Computed values

## In₄NP₂As in #25
DFT-LDA results
conventional cell volume: 181.4 Å³
number of formula units Z: 1

## SrGe₂Te₃ in #164
rev-vdW-DF2 results
volume of the conventional unit cell (6 atoms): 186.0 Å³

## La2Rh in R-3m
vdW-DF-C09 results
unit cell volume (hexagonal axes): 263.0 Å³
number of atoms in the cell: 9
volume per atom: 29.22 Å³

## CaTm2Te4 in P2/m
r2SCANh results
volume of the unit cell: 237.3 Å³
number of formula units Z: 1
volume per atom: 33.90 Å³

## AgBiTe2 in R-3m
DFT (PBEsol) results
unit cell volume (hexagonal axes): 337.6 Å³
number of atoms in the cell: 12

## KAuBr3 in I4/mmm
r2SCAN+rVV10 results
unit cell volume (Z = 4): 636.8 Å³

## Ti2Pt6CuAg3 in Cm
r2SCAN+SOC results
cell volume: 366.5 Å³
number of formula units Z: 2

## La2YIr in Pnma
DFT (PBEsol) results
cell volume V (16 atoms): 456.3 Å³
volume per atom: 28.52 Å³

## NiAgBi₄ in #123
r2SCAN+rVV10 results
unit cell volume (6 atoms): 157.5 Å³

## Ba3Cr2MoO9 in P63/mmc
r2SCAN+U results
unit cell volume: 393.9 Å³
number of atoms in the cell: 30

## SrRh2Ga2 in Fddd
GAM results
remark: doubtful: it relaxed to a cell whose proportions differ from the given one's by over 8%
unit cell volume (40 atoms): 848.7 Å³

## CaNiSn2Ge in I4mm
WC results
volume of the unit cell (10 atoms): 214.5 Å³
volume per atom: 21.45 Å³

## CuZnS₂ in #160
DFT (r2SCAN) results
volume of the unit cell (hexagonal axes, 12 atoms): 220.4 Å³
volume per atom: 18.37 Å³

## HgCd₃S₃Te in #160
DFT (r2SCAN) results
cell volume V (hexagonal axes, 24 atoms): 665.8 Å³

## MnP-type PdSi
DFT (r2SCAN) results
unit cell volume (8 atoms): 118.1 Å³
volume per atom: 14.76 Å³

## Ag₂UO₂F₄ in #12
DFT (r2SCAN) results
unit cell volume (18 atoms): 253.8 Å³